Simulation summary

[hybrid DFT (HSE06)] CdZnTe2 (space group Pmm2), +2% biaxial strain in the (001) plane, other dimensions held (remark: without LO-TO splitting): highest Γ-point phonon frequency = 179 cm⁻¹
[r2SCAN+rVV10] ruthenium(III) bromide (space group C2/m, no. 12) (remark: without LO-TO splitting): highest Γ-point phonon frequency = 242 cm⁻¹
[DFT (r2SCAN)] BeCd2MgTe4 (space group Pm, no. 6) (remark: without LO-TO splitting): highest Γ-point phonon frequency = 415 cm⁻¹
[hybrid DFT (HSE06)] Bi2Ti4O11 (space group C2/m) (remark: without LO-TO splitting): highest Γ-point phonon frequency = 918 cm⁻¹